formula  space group  system  functional  superconducting transition temperature from anisotropic Eliashberg theory in r2SCAN, including any correction for spin-orbit coupling [K]
tetragonal Sc5SiS4  I4/m, no. 87  -  anisotropic Eliashberg theory in r²SCAN  0.2
tetragonal Nb5As4  I4/m, no. 87  -  anisotropic Eliashberg theory in r²SCAN  0.0
tetragonal Ti5C4H  I4/m, no. 87  spin-orbit: if heavy  anisotropic Eliashberg theory in r²SCAN  1.5